1. Ti3PtSr4O12 (P4/m, tetragonal), hole carriers: HSE06 with spin–orbit coupling Seebeck coefficient S at T = 900 K and doping concentration 1e+18 cm⁻³ 743 μV K⁻¹, Seebeck coefficient S at T = 900 K and doping concentration 1e+19 cm⁻³ 544 μV K⁻¹, Seebeck coefficient S at T = 900 K and doping concentration 1e+20 cm⁻³ 346 μV K⁻¹, Seebeck coefficient S at T = 900 K and doping concentration 1e+21 cm⁻³ 144 μV K⁻¹
2. TaLi6KO6 (R-3m, rhombohedral), electrons in the conduction band: HSE06 with spin–orbit coupling Seebeck coefficient S at T = 900 K and doping concentration 1e+18 cm⁻³ -803 μV K⁻¹, Seebeck coefficient S at T = 900 K and doping concentration 1e+19 cm⁻³ -604 μV K⁻¹, Seebeck coefficient S at T = 900 K and doping concentration 1e+20 cm⁻³ -406 μV K⁻¹, Seebeck coefficient S at T = 900 K and doping concentration 1e+21 cm⁻³ -204 μV K⁻¹
3. MgAs2O6 (P-31m, trigonal), electrons in the conduction band: r2SCAN with spin–orbit coupling Seebeck coefficient S at T = 900 K and doping concentration 1e+18 cm⁻³ -519 μV K⁻¹, Seebeck coefficient S at T = 900 K and doping concentration 1e+19 cm⁻³ -323 μV K⁻¹, Seebeck coefficient S at T = 900 K and doping concentration 1e+20 cm⁻³ -145 μV K⁻¹
4. CaSr2O3 (Fddd, orthorhombic), hole carriers: HSE06 with spin–orbit coupling Seebeck coefficient S at T = 900 K and doping concentration 1e+18 cm⁻³ 845 μV K⁻¹, Seebeck coefficient S at T = 900 K and doping concentration 1e+19 cm⁻³ 647 μV K⁻¹, Seebeck coefficient S at T = 900 K and doping concentration 1e+20 cm⁻³ 449 μV K⁻¹, Seebeck coefficient S at T = 900 K and doping concentration 1e+21 cm⁻³ 255 μV K⁻¹
5. Zn2GeF6 (P-31m), electrons: HSE06 with spin–orbit coupling Seebeck coefficient S at T = 900 K and doping concentration 1e+18 cm⁻³ -583 μV K⁻¹, Seebeck coefficient S at T = 900 K and doping concentration 1e+19 cm⁻³ -386 μV K⁻¹, Seebeck coefficient S at T = 900 K and doping concentration 1e+20 cm⁻³ -198 μV K⁻¹, Seebeck coefficient S at T = 900 K and doping concentration 1e+21 cm⁻³ -79 μV K⁻¹
6. GeAs2-type silicon diphosphide, electrons in the conduction band: HSE06 with spin–orbit coupling Seebeck coefficient S at T = 900 K and doping concentration 1e+18 cm⁻³ -714 μV K⁻¹, Seebeck coefficient S at T = 900 K and doping concentration 1e+19 cm⁻³ -515 μV K⁻¹, Seebeck coefficient S at T = 900 K and doping concentration 1e+20 cm⁻³ -320 μV K⁻¹, Seebeck coefficient S at T = 900 K and doping concentration 1e+21 cm⁻³ -138 μV K⁻¹
7. SnAgSbS4 (Imma, orthorhombic), electrons in the conduction band: HSE06 with spin–orbit coupling Seebeck coefficient S at T = 900 K and doping concentration 1e+18 cm⁻³ -170 μV K⁻¹, Seebeck coefficient S at T = 900 K and doping concentration 1e+19 cm⁻³ -221 μV K⁻¹, Seebeck coefficient S at T = 900 K and doping concentration 1e+20 cm⁻³ -159 μV K⁻¹
8. HfPN3 (C2/c, monoclinic), hole carriers: HSE06 with spin–orbit coupling Seebeck coefficient S at T = 900 K and doping concentration 1e+18 cm⁻³ 712 μV K⁻¹, Seebeck coefficient S at T = 900 K and doping concentration 1e+19 cm⁻³ 514 μV K⁻¹, Seebeck coefficient S at T = 900 K and doping concentration 1e+20 cm⁻³ 319 μV K⁻¹, Seebeck coefficient S at T = 900 K and doping concentration 1e+21 cm⁻³ 145 μV K⁻¹
9. C6H12Cl2GeSe2 (Cmc21), electrons: r2SCAN with spin–orbit coupling Seebeck coefficient S at T = 900 K and doping concentration 1e+18 cm⁻³ -737 μV K⁻¹, Seebeck coefficient S at T = 900 K and doping concentration 1e+19 cm⁻³ -538 μV K⁻¹, Seebeck coefficient S at T = 900 K and doping concentration 1e+20 cm⁻³ -340 μV K⁻¹, Seebeck coefficient S at T = 900 K and doping concentration 1e+21 cm⁻³ -147 μV K⁻¹
10. LiSO3F (C2/m), holes: HSE06 with spin–orbit coupling (remark: The holes are so heavy that they may hop rather than move in bands, which the calculation assumes) Seebeck coefficient S at T = 900 K and doping concentration 1e+18 cm⁻³ 840 μV K⁻¹, Seebeck coefficient S at T = 900 K and doping concentration 1e+19 cm⁻³ 642 μV K⁻¹, Seebeck coefficient S at T = 900 K and doping concentration 1e+20 cm⁻³ 444 μV K⁻¹, Seebeck coefficient S at T = 900 K and doping concentration 1e+21 cm⁻³ 245 μV K⁻¹
11. yttrium calcium oxyborate (Cm, monoclinic), electrons in the conduction band: HSE06 with spin–orbit coupling Seebeck coefficient S at T = 900 K and doping concentration 1e+18 cm⁻³ -591 μV K⁻¹, Seebeck coefficient S at T = 900 K and doping concentration 1e+19 cm⁻³ -394 μV K⁻¹, Seebeck coefficient S at T = 900 K and doping concentration 1e+20 cm⁻³ -208 μV K⁻¹, Seebeck coefficient S at T = 900 K and doping concentration 1e+21 cm⁻³ -70 μV K⁻¹
12. Al2SnO5 (Cmcm), electrons: r2SCAN with spin–orbit coupling Seebeck coefficient S at T = 900 K and doping concentration 1e+18 cm⁻³ -524 μV K⁻¹, Seebeck coefficient S at T = 900 K and doping concentration 1e+19 cm⁻³ -328 μV K⁻¹, Seebeck coefficient S at T = 900 K and doping concentration 1e+20 cm⁻³ -148 μV K⁻¹